DFT results

At the r2SCAN with HSE06 band edges level, N on O's site in brookite TiO2 (Pbca) (site 8c at 0.18 0.51 0.35) (remark: further charges may be stable) shows a zero phonon line (electron capture at charge 0) of 2.26 eV, a relaxation energy (electron capture at charge 0) of 1.01 eV, a mean phonon energy (electron capture at charge 0) of 66 meV, a lower bound on the Huang Rhys factor (electron capture at charge 0) of 15.4, a classical barrier to nonradiative capture (electron capture at charge 0) of 0.39 eV and an emission peak if radiative (electron capture at charge 0) of 1.25 eV.

According to PBEsol+DMFT, CaYFe2O5 (P4/mmm) has a largest lasting moment of a d shell in the paramagnet of 4.098 μB and a largest instantaneous moment of a d shell of 4.165 μB.

At the DFT (r2SCAN) level, monoclinic LaMgCu (C2/m, no. 12) (remark: metallic, and in good metals electrons carry most of the heat) shows a bulk over shear modulus of 2.31, a longitudinal sound speed of 3.76 km/s, a transverse sound speed of 1.97 km/s, a mean sound speed of 2.21 km/s, a Debye temperature of 226 K and a minimum lattice thermal conductivity of 0.51 W/(m K).

At the r2SCAN+rVV10 level, triclinic Hf₃S₅ (P1̄, no. 2) shows a formation energy of -1.80 eV per atom.

At the r2SCAN+rVV10 level, monoclinic Ga₂TeSeS (Cc, no. 9) shows an electron density of states mass of 0.20 m_e, an effective density of conduction states at 300 K of 2.2e+18 per cm³, a distance to the next conduction band of 0.36 eV, a hole mass of 0.93 m_e, a hole density of states mass of 1.7 m_e and an effective density of valence states at 300 K of 5.5e+19 per cm³.

According to the study of a defect in DD-RSH-CAM (with r2SCAN's lattice and size correction), Hᵢ in monoclinic Mg₃ZnO₄ (Cm, no. 8) has a defect's acceptor level by DD-RSH-CAM, above the valence-band top of 5.41 eV, a defect's deepest level by DD-RSH-CAM, from the nearer band edge of 1.01 eV, an interstitial hydrogen's donor level below the conduction-band bottom, by DD-RSH-CAM of 1.01 eV and a formation energy of interstitial H⁺ at the valence-band top, from H2 gas, by DD-RSH-CAM of -2.89 eV.

According to DFT (r2SCAN), triclinic Al₂Ga₂PAs₂Sb (P1, no. 1) has a hole mass (harmonic mean over directions) of 0.208 m_e and an energy of mixing from Ga4PAs2Sb and Al4PAs2Sb in the I-4 structure of 3.593 meV/atom.

At the optB88-vdW level, trigonal Re₂Ti₂S₃Te₅ (P3m1, no. 156) shows a formation energy of -0.46 eV per atom.

According to r2SCAN+rVV10, a neutral In vacancy in In4SbAs3 (P-43m) (In-rich) has a unrelaxed formation energy of 3.95 eV.

According to r2SCAN+rVV10, amorphous Si₀.₇Al₀.₃OxNy (N/(N+O) = 0.15) (remark: a learned potential made the glass) has an electronic dielectric constant of 2.60 and a static dielectric constant of 5.72.

According to r2SCAN + SOC, valence-band holes in cubic HfRuIrAl (F4̄3m, no. 216) (remark: The undoped crystal's own electrons and holes change the coefficient by 10 μV/K or more up to 10¹⁹ per cm³ at 300 K, up to 10¹⁹ at 600 K and up to 10²⁰ at 900 K, and the second set's often at heavier doping and lower temperature too. Those values, of which some even have their sign reversed, hang on the gap, and on giving electrons and holes the same relaxation time. HSE06 gives these bands a gap of 0.49 eV) has a highest power factor over relaxation time (300 K) of 3.7 ×10¹⁰ W/(m K² s), a highest power factor over relaxation time (600 K) of 15 ×10¹⁰ W/(m K² s) and a highest power factor over relaxation time (900 K) of 35 ×10¹⁰ W/(m K² s).

At the SevenNet-0+D3(BJ) (machine-learned potential) level, tetragonal KAlSiO₄ (I4̄, no. 82) shows a formation energy of -2.86 eV per atom. When KAlSiO4 (kalsilite, P63) is measured, the formation enthalpy is -2114.5 kJ/mol, or -3.1308 eV/atom (298 K).

According to MACE-MPA-0 (machine-learned potential), rhombohedral BaIr₂Co (R3m, no. 160) has a lowest optical phonon at the zone centre (negative if imaginary) of 42.44 cm⁻¹.

According to DFT (r2SCAN), tetragonal SrMgPt₂Al (I4̄m2, no. 119) has a states at Fermi level with spin-orbit coupling of 0.40 per eV per atom.

At the DFT (r2SCAN) level, orthorhombic AgZnPS₄ (Pna2₁, no. 33) shows a percent change of axes for 1 percent of volume (a) of 0.39, a percent change of axes for 1 percent of volume (b) of 0.32 and a percent change of axes for 1 percent of volume (c) of 0.30.

At the MACE-MPA-0 (machine-learned potential) level, Rb2CdBr4 (I4/mmm) shows a bulk modulus of 13 GPa.

At the r2SCAN+rVV10 level, monoclinic Tl₂Ba₂S₃ (C2/m, no. 12) shows a volume of 30.4 Å³ per atom.

At the DFT (r2SCAN) level, AgSbS2 (Fdd2) shows a mean Bader basin volume (Ag) of 19.8 Å³, a mean Bader basin volume (Sb) of 21.0 Å³ and a mean Bader basin volume (S) of 23.9 Å³.

At the DFT-PBE level, otavite (CdCO3) (R-3c) shows a formation energy of -1.35 eV per atom. In the lab, CdCO3 (R-3c) shows a formation enthalpy of -751 kJ/mol (298 K).

At the DFT (r2SCAN) level, hexagonal VMnB (P6̄2m, no. 189) shows a states at the Fermi level of 0.28 per eV per atom.

According to DFT (r2SCAN), rhombohedral MgGa₂SnO₆ (R3, no. 146) has a largest longitudinal e of 1.07 C/m², a largest longitudinal d of 5.1 pC/N, a largest shear d of 9.3 pC/N, a size of hydrostatic d of 3.8 pC/N, a largest longitudinal g of 44.3 mV m/N and a largest thickness coupling k2 of 3.2 %.

At the DFT (r2SCAN) level, orthorhombic Mg₅Pd₆Si (Cmmm, no. 65) shows a wavelength (dip in reflectance) of 430 nm and a reflectance (dip in reflectance) of 36 %.

According to hybrid DFT (HSE06), orthorhombic V₂Pt₃ (Cmcm, no. 63) has a formation energy of -0.56 eV per atom.

At the DFT (r2SCAN) level, monoclinic CsMoHP₂O₉ (P2₁/c, no. 14) shows a gap slope with pressure of 54.4 meV/GPa, a computed gap slope with log volume of -0.91 eV, a computed least direct gap slope with log volume of -1.38 eV and a hydrostatic bulk modulus of 16.6 GPa.